DFT results

- Li2SeCl6 (No. 162): r2SCAN+rVV10 volume of the conventional unit cell 185.4 Å³, number of atoms in the cell 9
- MgSiP2 (magnesium silicon phosphide) (No. 33): GGA-PBE volume of the conventional unit cell (Z = 4) 341.0 Å³
- In3SbP2 (No. 119): PBE+D3(BJ) volume of the conventional unit cell 342.8 Å³, number of formula units Z 2
- Ge2TeO6 (No. 162): HSE volume of the conventional unit cell 97.74 Å³, number of atoms in the cell 9
- FeCoLiO3 (No. 15): r2SCAN+U volume of the conventional unit cell 220.6 Å³, number of atoms in the cell 24
- ThCs2Br5I (No. 107): r2SCAN+D3(BJ) volume of the conventional unit cell 731.0 Å³, number of atoms in the cell 18
- Bi2IrCa (No. 129): r2SCAN+rVV10 volume of the conventional unit cell 198.1 Å³, number of formula units Z 2
- ZrHfCl8 (No. 3): LDA volume of the conventional unit cell 242.8 Å³, number of formula units Z 1
- Al4In2P3Sb3 (No. 115): r²SCAN volume of the conventional unit cell 316.5 Å³, number of atoms in the cell 12, volume per atom 26.37 Å³
- Al3Ir2Fe (No. 123): r²SCAN volume of the conventional unit cell 76.44 Å³, number of formula units Z 1
- CsAuF6 (cesium hexafluoroaurate) (No. 148): r²SCAN volume of the conventional unit cell (hexagonal axes) 427.2 Å³, number of atoms in the cell 24
- PaCe2Cs3Se6 (No. 12): r2SCAN+rVV10 volume of the conventional unit cell 823.7 Å³, number of formula units Z 2
- MgCdS2 (No. 156): PET-MAD-S 1.6 (machine-learned potential) volume of the conventional unit cell (8 atoms) 192.2 Å³
- InAlPBi (No. 25): PET-MAD-S 1.6 (machine-learned potential) volume of the conventional unit cell (4 atoms) 114.0 Å³
- FeRuTi6 (No. 139): PET-OMat-S (machine-learned potential) volume of the conventional unit cell (Z = 2) 247.4 Å³, volume per atom 15.46 Å³
- Al2CuAg2 (No. 44): r²SCAN volume of the conventional unit cell (10 atoms) 153.5 Å³, volume per atom 15.35 Å³
- Al9Ag2Cu4 (No. 12): N12 volume of the conventional unit cell 439.6 Å³, number of atoms in the cell 30
- Ni3Te4 (C2/m): r2SCAN+rVV10 volume of the conventional unit cell 280.4 Å³, number of atoms in the cell 14
- Ag2CO3 (silver carbonate) (No. 194): r²SCAN volume of the conventional unit cell 162.4 Å³, number of atoms in the cell 12
- GaAl5Mn2 (No. 55): GGA-PBEsol (remark: not the ground state) volume of the conventional unit cell 222.8 Å³, number of formula units Z 2
- WNbZrN3 (No. 164): MS-PBEl volume of the conventional unit cell (Z = 2) 130.7 Å³, volume per atom 10.89 Å³
- AuAg14Cu (No. 38): r²SCAN volume of the conventional unit cell 543.0 Å³, number of formula units Z 2
- Ge5SbTe7 (No. 8): r2SCAN+rVV10 volume of the conventional unit cell (Z = 4) 1461 Å³, volume per atom 28.09 Å³
- SnPb4MgS6 (No. 10): PET-OMAD-S (machine-learned potential) volume of the conventional unit cell (Z = 1) 287.9 Å³, volume per atom 23.99 Å³